VW4Mo2 in P-1 | DFT-r2SCAN | unscreened free-carrier plasma energy ħω_p 6.80 eV | lowest principal unscreened plasma frequency 6.59 eV | lowest plasmon energy 10.76 eV | Q_LSP (−ε′/ε″) at 633 nm 0.03 | total solar absorptance of an opaque surface 37 % | visible transmittance T_vis at a film thickness of 10 nm 18 %